First-principles data

According to r2SCAN, intermetallic Sr2Ni2In [#71] has a mean Bader basin volume (Sr) of 20.5 Å³, a mean Bader basin volume (Ni) of 23.2 Å³ and a mean Bader basin volume (In) of 31.2 Å³.